Simulation summary

Crystal; Space group; Theory; Unit cell volume (10 atoms) [Å³]
LaHg3Al; I4mm; HSEsol; 233.6